Computed values

Formula & Symmetry & Functional & Remark & Ratio of bulk to shear moduli (K/G) & Longitudinal wave velocity [km s⁻¹] & Shear-wave speed c$_{s}$ [km s⁻¹] & Mean sound velocity v$_{m}$ [km s⁻¹] & Debye temperature [K] & Minimal lattice thermal conductivity (k$_{min}$) [W/(m K)] \\
\hline
ReCsO$_{4}$ & Pnma, #62 & DFT-r2SCAN & - & 2.21 & 2.26 & 1.20 & 1.34 & 146 & 0.35 \\
Al$_{3}$CuIrRhHf$_{3}$ & P$\bar{6}$, #174 & DFT-r2SCAN & metallic, and in good metals electrons carry most of the heat & 2.08 & 4.99 & 2.70 & 3.01 & 352 & 0.89 \\
C12H12BN8Tl & P-1 & r²SCAN+rVV10 & - & 1.94 & 3.16 & 1.75 & 1.95 & 267 & 0.79 \\
LaYZr2O7 & Imma & DFT-r2SCAN & - & 1.87 & 7.19 & 4.02 & 4.47 & 556 & 1.5 \\